DFT results

Ba2MnNpS6 (C2/m) by DFT-r2SCAN → E<sub>VBM</sub> − E<sub>VBM</sub>(opposite spin) 0.24 eV, opposite-spin conduction band edge above the CBM 1.12 eV
KAgMoCl6 (P-31c) by r2SCAN+U+rVV10 → E<sub>VBM</sub> − E<sub>VBM</sub>(opposite spin) 0.20 eV, opposite-spin conduction band edge above the CBM 1.71 eV
Sr4MnF10 (I4/m) by r2SCAN+U → E<sub>VBM</sub> − E<sub>VBM</sub>(opposite spin) 1.49 eV, opposite-spin conduction band edge above the CBM 0.42 eV
C15H14Cl2CuN6O2 (P-1) by r2SCAN+rVV10 → E<sub>VBM</sub> − E<sub>VBM</sub>(opposite spin) 0.01 eV, opposite-spin conduction band edge above the CBM 1.53 eV